Computed values

[DFT (LDA)] RbKZn2Sb2 (P-3m1): unit cell volume = 181.3 Å³, number of formula units Z = 1
[DFT-PBEsol] AlBi2FeO6 (R3): unit cell volume (hexagonal axes, Z = 3) = 351.8 Å³, volume per atom = 11.73 Å³
[DFT-PBE] InGa2Sb3 (Cm) (remark: doubtful: it relaxed to a cell whose proportions differ from the given one's by over 8%): unit cell volume = 385.0 Å³, number of formula units Z = 2, volume per atom = 32.09 Å³
[DFT-HSE06] Sc6WO12 (R-3): unit cell volume (hexagonal axes) = 643.5 Å³, number of atoms in the cell = 57
[PET-OMAD-S (machine-learned potential)] InSn (C2/m) (remark: doubtful): unit cell volume = 103.8 Å³, number of formula units Z = 2
[DFT-r2SCAN] In2Ga2Sb3As (C2): unit cell volume = 482.5 Å³, number of formula units Z = 2
[r2SCAN+rVV10] Hg3AsSe4I (P63mc): unit cell volume = 519.3 Å³, number of formula units Z = 2
[DFT-HSE06] Ni2CuGa (P4/mmm): unit cell volume (Z = 1) = 45.86 Å³
[vdW-DF-cx] SrBaTi2O6 (Amm2): unit cell volume (20 atoms) = 247.6 Å³
[DFT-r2SCAN] BaPtI6 (R-3): unit cell volume (hexagonal axes) = 999.4 Å³, number of atoms in the cell = 24, volume per atom = 41.64 Å³
[DFT-PBEsol] K2RbAsF6 (Fm-3m): unit cell volume = 790.7 Å³, number of formula units Z = 4
[DFT-r2SCAN] ScCo2Si2 (P4/nmm): unit cell volume = 133.6 Å³, number of formula units Z = 2
[r2SCAN+rVV10] LiCaSb (P4/nmm): unit cell volume (6 atoms) = 148.3 Å³
[DFT-r2SCAN] TiCoNiSi (F-43m): unit cell volume = 189.1 Å³, number of atoms in the cell = 16
[DFT-r2SCAN] Mg2Au2SbAs (Pm): unit cell volume = 513.1 Å³, number of formula units Z = 4
[r2SCAN+D3(BJ)-ATM] C4H9NO2S (P-1): unit cell volume (Z = 2) = 290.8 Å³, volume per atom = 8.552 Å³
[DFT-r2SCAN] MgNbPt2 (Cmmm): unit cell volume (Z = 2) = 126.6 Å³
[r2SCAN+D3(BJ)] HfSe2BrCl (P1): unit cell volume = 265.7 Å³, number of formula units Z = 2
[DFT-r2SCAN] LaYS3 (R3c): unit cell volume (hexagonal axes, 30 atoms) = 816.6 Å³, volume per atom = 27.22 Å³
[mBEEF] Ba2SrO3 (Cmcm): unit cell volume (24 atoms) = 469.3 Å³
[DFT-r2SCAN] SrGe6N8 (Imm2): unit cell volume = 408.7 Å³, number of atoms in the cell = 30, volume per atom = 13.62 Å³
[DFT-PBE] Hf3TaN4 (R-3m): unit cell volume (hexagonal axes, Z = 3) = 274.9 Å³, volume per atom = 11.46 Å³
[SevenNet-l3i5 (machine-learned potential)] Lu3NbO7 (Cmcm): unit cell volume = 558.3 Å³, number of formula units Z = 4
[DFT-PBEsol] Sn2Ge2SeSTe2 (Pm): unit cell volume = 204.8 Å³, number of formula units Z = 1, volume per atom = 25.60 Å³